First-principles data

r²SCAN+U gives trigonal Ac3Cu2CoO9 [P-3m1] a mean Bader charge (Cu) of 1.35 e, a mean Bader charge (Co) of 1.58 e, a mean Bader charge (Ac) of 2.29 e and a mean Bader charge (O) of -1.24 e.